60.4TiO₂-29.7HfO₂-9.9Al₂O₃ glass (mol%) | r2SCAN+rVV10 (remark: a learned potential made the glass) | mean Born charge (Al) 3.18 e | mean Born charge (Hf) 5.21 e | mean Born charge (O) -2.45 e | mean Born charge (Ti) 4.89 e
Si₀.₇₈Al₀.₁₄B₀.₀₈O₁.₅₁₉N₀.₂₄₇ glass | r2SCAN+rVV10 (remark: a learned potential made the glass) | mean Born charge (Al) 2.65 e | mean Born charge (B) 2.22 e | mean Born charge (N) -1.96 e | mean Born charge (O) -1.67 e | mean Born charge (Si) 3.19 e
amorphous C48B26N26 at 3.254 g/cm³ | r2SCAN+rVV10 (remark: a learned potential made the glass; the glass is under strong stress) | mean Born charge (B) 1.85 e | mean Born charge (C) 0.04 e | mean Born charge (N) -1.99 e
40WO₃-22PbO-38TeO₂ glass (mol%) | r2SCAN+rVV10 (remark: a learned potential made the glass) | mean Born charge (O) -2.07 e | mean Born charge (Pb) 3.47 e | mean Born charge (Te) 4.42 e | mean Born charge (W) 5.15 e
amorphous Zn64Sn31In5 oxide | r2SCAN+rVV10 (remark: a learned potential made the glass) | mean Born charge (In) 3.22 e | mean Born charge (O) -2.07 e | mean Born charge (Sn) 3.95 e | mean Born charge (Zn) 2.16 e
Si₀.₇Zr₀.₂₁B₀.₀₉O₁.₅₂₁N₀.₂₉ glass | r2SCAN+rVV10 (remark: a learned potential made the glass) | mean Born charge (B) 2.14 e | mean Born charge (N) -2.20 e | mean Born charge (O) -1.86 e | mean Born charge (Si) 3.35 e | mean Born charge (Zr) 4.37 e
Hf₀.₇Lu₀.₃O₀.₇₄N₀.₇₄ glass | r2SCAN+rVV10 (remark: a learned potential made the glass) | mean Born charge (Hf) 4.72 e | mean Born charge (Lu) 3.73 e | mean Born charge (N) -3.29 e | mean Born charge (O) -2.70 e